## MgZn2As2 (space group P-3m1)
r2SCAN meta-GGA results
mean phonon frequency ⟨ω⟩ for Mg atoms: 161 cm^-1
mean phonon frequency ⟨ω⟩ for Zn atoms: 131 cm^-1
mean phonon frequency ⟨ω⟩ for As atoms: 153 cm^-1

## ZrCu$_6$Al (space group P4/mmm)
HSE06 hybrid DFT results
remark: doubtful: it includes the strain energy of another functional's geometry
enthalpy of formation: -0.04 eV per atom

## Yb$_3$SbBr$_3$ (space group Pm-3m)
r²SCAN+rVV10 results
calculated E$_{gap}$: 0.00 eV

## Cu$_2$AlBSe$_4$ (space group I-4)
r²SCAN+SOC results
ratio of a-axis electrical conductivity to relaxation time at 900 K without doping: 8.7e-05 ×10¹⁸ per Ω m s
intrinsic electrical conductivity in the c direction divided by the relaxation time at 900 K: 8.2e-05 ×10¹⁸ per Ω m s

## non-crystalline Se$_{29}$Si$_9$Te$_{62}$
r²SCAN+rVV10 results
remark: a learned potential made the glass; this method failed its lab check; its conductivities tend to be low
thermal conductivity at 300 K from Allen-Feldman theory: 0.129 W m-1 K-1
coefficient of thermal diffusivity at 300 K: 0.111 mm²/s

## Ta$_5$B$_6$/SiGe (110) stack
r²SCAN with HSE06 band edges results
remark: this method failed its lab check
Schottky barrier Φ$_n$: 0.65 eV
Schottky barrier Φ$_p$: 0.38 eV

## Sr₃US₆ (space group R-3c, rhombohedral), at 300 K
r²SCAN+rVV10 results
median free path of the heat carriers: 20 nm
median v$_g$ (heat carriers): 2.0 km s⁻¹
median τ$_{ph}$ (heat carriers): 8.1 ps

## GeAsS (space group Pnna), Br$_{\mathrm{S}}$ defect
HSE06 hybrid DFT results
remark: further charges may be stable
charge-state transition level (+1/-1) referenced to the VBM: 1.77 eV
charge-state transition level (+1/-1) under the CBM: 0.81 eV

## Li$_7$Ti$_5$O$_{12}$ (space group P1)
r²SCAN+U results
convex hull distance ΔE$_{hull}$: 8 meV atom⁻¹
calculated density: 3.64 g/cm3

## Pd$_5$GaBi (space group P4/mmm)
r2SCAN meta-GGA results
density of states at the Fermi energy: 0.19 per eV per atom

## Sr$_3$ZnAl$_3$Si$_2$ (space group P-62m)
HSE06 hybrid DFT results
remark: doubtful
D(E) averaged from about 0.2 eV below to about 0.2 eV above E$_F$: 0.349 states/eV per atom

## Bi$_2$Cu$_2$O$_2$TeSe (space group P4mm), (101) face, Te-terminated, with O beneath, from the bulk band edges
HSE06 hybrid DFT results
VBM depth below vacuum: 5.15 eV

## SnO$_2$ (100) [P4$_2$/mnm] covered by MgWO$_4$ (010) [P2/c]
r²SCAN+rVV10 results
work of separation (WoS): 0.599 J m⁻²
shortest film–substrate distance: 2.06 Å
interface dipole: -0.819 eV

## (Sc$_{0.75}$In$_{0.25}$)$_2$Si$_2$O$_7$ (space group C2/m), random substitutional alloy
HSE06 hybrid DFT results
calculated SOC-corrected band gap: 5.98 eV
calculated band gap bowing parameter: 1.67 eV

## indium monoselenide (space group I4/mmm), (110) face
r2SCAN meta-GGA results
surface energy γ: 0.24 J m⁻²

## Y$_2$Au$_3$Zn$_4$Ga (space group P-4m2)
r2SCAN meta-GGA results
shortest Au–Zn bond length: 2.51 Å
shortest Zn–Ga bond length: 2.56 Å
shortest Y–Zn bond length: 3.12 Å